First-principles data

compound; space group; method; remark; result
Lu12Sb3AsO28; C2/m; r2SCANh; -; "unit cell volume 1086 Å³; number of atoms in the cell 88; volume per atom 12.34 Å³"
PbF2; Fm-3m; PBEsol; -; unit cell volume (Z = 4) 204.6 Å³
Be5Sc; P6/mmm; PET-MAD-S 1.6 (machine-learned potential); -; unit cell volume (Z = 1) 62.37 Å³
Bi3HfNbO9; P21; r2SCAN; -; unit cell volume (28 atoms) 396.8 Å³
D022 NbAl3; I4/mmm; r2SCAN; -; unit cell volume (Z = 2) 125.8 Å³
Ag2Se; P-3m1; optPBE-vdW; -; unit cell volume (3 atoms) 64.32 Å³
Mn2W; C2/m; SevenNet-l3i5 (machine-learned potential); -; unit cell volume (12 atoms) 150.8 Å³
WHfMo2Se8; Pmm2; GFN1-xTB (tight binding); doubtful: it relaxed to a cell whose proportions differ from the given one's by over 8%; "unit cell volume 248.9 Å³; number of formula units Z 1"
Mg2Cu; Fddd; revTPSS; -; unit cell volume (48 atoms) 849.1 Å³
Mo4GeC2Sb; P-6m2; PBEsol; -; "unit cell volume 110.1 Å³; number of atoms in the cell 8; volume per atom 13.76 Å³"
Hf3ZrAs4; P3m1; r2SCAN; -; "unit cell volume 159.5 Å³; number of formula units Z 1"
diamond (C); -; SCC-DFTB (tight binding); -; "unit cell volume (8 atoms) 45.03 Å³; volume per atom 5.629 Å³"